First-principles data

[r2SCAN linear response] strontium technetium oxide (Sr3Tc2O7) [I4/mmm]: magnon bandwidth by linear response = 229 meV, Curie-Weiss temperature by linear response = -1007 K, magnon speed by linear response = 90.5 km/s
[r2SCAN linear response] cesium nickel manganese chloride (Cs2NiMnCl6) [P4/mmm]: magnon bandwidth by linear response = 141 meV, Curie-Weiss temperature by linear response = -231 K, magnon speed by linear response = 16.4 km/s
[r2SCAN linear response] Ba3TiTc2O9 [P4/mmm]: magnon bandwidth by linear response = 239 meV, Curie-Weiss temperature by linear response = -988 K, magnon speed by linear response = 96.6 km/s
[r2SCAN linear response] lanthanum praseodymium iron oxide (La3PrFe4O12) [Pm]: magnon bandwidth by linear response = 103 meV, Curie-Weiss temperature by linear response = -826 K, magnon speed by linear response = 36.1 km/s